| Crystal | Symmetry | Theory | Remark | Result |
|---|---|---|---|---|
| tetragonal Y$_{2}$MoO$_{6}$ | I$\bar{4}$2m, #121 | DFT-r2SCAN | - | total spin moment 0.00 μB per formula unit |
| trigonal CrCuSeTe | P3m1, #156 | DFT-PBEsol | - | magnetic moment 3.04 μB per formula unit |
| hexagonal Ga$_{4}$Se$_{3}$S | P6$_{3}$mc, #186 | r2SCAN+D4 | - | magnetic moment 0.00 μB/formula unit |
| orthorhombic NaTe$_{3}$ | Cmcm, #63 | r2SCAN+rVV10 | - | total magnetic moment 0.00 μB/formula unit |
| monoclinic Bi$_{2}$SnSe$_{4}$ | C2/m, #12 | r2SCAN+rVV10 | - | total magnetic moment 0.00 μB per formula unit |
| TcSb2 | Pnnm | DFT-r2SCAN | - | total magnetic moment per formula unit 0.98 μ_B |
| triclinic GdAg$_{24}$AlRh$_{6}$F$_{48}$ | P1, #1 | DFT-r2SCAN | the magnetic order is undecided | net moment per formula unit 7.00 μB |
| Pr3CuSi2 | Pnma | DFT-r2SCAN | 4f moments left out | M$_{tot}$ 1.83 μB per formula unit |
| trigonal BiAlTeO$_{6}$ | P$\bar{3}$1c, #163 | r2SCAN+rVV10 | - | magnetic moment 0.00 μB per formula unit |
| cubic V$_{3}$Ni$_{2}$Si | Fd$\bar{3}$m, #227 | DFT-PBEsol | - | total magnetic moment 0.00 μB/formula unit |
| trigonal Ba$_{3}$CaFe$_{2}$Se$_{9}$ | P3m1, #156 | DFT-HSE06 | not the ground state | magnetic moment per formula unit 0.23 μB |
| tetragonal HfVO$_{4}$ | P$\bar{4}$2$_{1}$m, #113 | DFT-PBEsol | another spin order may be lower | total magnetic moment 1.00 μB/formula unit |
| U2Ni2In | P4/mbm | DFT-HSE06 | other calculations of this phase find no net moment | total spin moment per formula unit 4.34 μB |
| orthorhombic NaBeH$_{3}$ | Pnma, #62 | DFT-r2SCAN | - | net moment 0.00 μB/formula unit |
| orthorhombic Ni$_{3}$O$_{4}$ | Cmmm, #65 | DFT-r2SCAN | - | net magnetic moment 0.00 μB/formula unit |
| orthorhombic NaGaAs$_{4}$ | Pnma, #62 | r2SCAN+rVV10 | - | net moment 0.00 μB/formula unit |
| monoclinic Hg$_{2}$CdS$_{3}$ | Cc, #9 | r2SCAN+rVV10 | - | total magnetic moment per formula unit 0.00 μ_B |
| Mg2Cu3Si | P63/mmc | DFT-r2SCAN | - | net moment 0.00 μB/formula unit |
| triclinic (H$_{3}$O)K$_{2}$(HSO$_{4}$)(SO$_{4}$)·H$_{2}$O | P1, #1 | DFT-r2SCAN | - | M$_{tot}$ 0.00 μB per formula unit |
| triclinic ReSeS | P$\bar{1}$, #2 | vdW-DF-cx | - | total magnetic moment per formula unit 0.00 μ_B |
| orthorhombic TlS | Pna2$_{1}$, #33 | DFT-r2SCAN | - | total magnetic moment 0.00 μB/formula unit |
| hexagonal TiMn$_{2}$ | P6$_{3}$/mmc, #194 | HSEsol | in its own antiferromagnetic order | net moment per formula unit 0.00 μB |
| tetragonal Pd$_{3}$CoAg$_{2}$ | P4/mmm, #123 | DFT-PBEsol | another spin order may be lower | net magnetic moment 2.50 μB/formula unit |
| cubic Sc$_{2}$PdGe | Fm$\bar{3}$m, #225 | DFT-r2SCAN | - | total magnetic moment per formula unit 0.00 μB |